First-principles data

cubic ordered Mg₀.₂₅Cd₀.₇₅Te (P4̄3m) by r²SCAN+rVV10, harmonic -> lowest phonon among the waves that double the cell (negative if imaginary) by r2SCAN 27 cm⁻¹, highest phonon at Γ without the LO shift by r2SCAN 250 cm⁻¹, lowest optical phonon at Γ (negative if imaginary) by r2SCAN 33 cm⁻¹, mean phonon frequency by r2SCAN 116 cm⁻¹, zero-point energy by r2SCAN 21.6 meV per atom, ratio of the lowest phonon gap's upper edge to its lower (1 if there is no gap) by r2SCAN 1.54